Computed values

According to revTPSS, Al3AsSb2 in P3m1 has a unit cell volume (6 atoms) of 163.6 Å³ and a volume per atom of 27.26 Å³.
At the r²SCAN+rVV10 level, FrS₈Y₅ in C2/m, #12 shows a unit-cell volume (Z = 2) of 759.1 Å³ and a volume per atom of 27.11 Å³.